{"formula": "Ga3Ir2Mg", "sg": "Cmmm", "xc": "r2SCAN", "per-atom electron population of the occupied Ir(5d) states": 8.2, "barycentre of the filled part of the Ir 5d band referenced to the Fermi energy [eV]": -3.47, "per-atom electron population of the occupied Ga(4s) states": 1.1, "barycentre of the filled part of the Ga 4s band referenced to the Fermi energy [eV]": -7.60, "per-atom electron population of the occupied Ga(4p) states": 2.1, "barycentre of the filled part of the Ga 4p band referenced to the Fermi energy [eV]": -4.43}
{"formula": "Nb5PtRu6", "sg": "Immm", "xc": "r2SCAN", "remark": "metallic, and in good metals electrons carry most of the heat", "B/G": 3.06, "speed of longitudinal sound waves [km s⁻¹]": 5.71, "transverse acoustic velocity [km s⁻¹]": 2.72, "average sound speed v_avg [km s⁻¹]": 3.06, "T_D [K]": 365, "minimum lattice thermal conductivity [W m-1 K-1]": 0.99}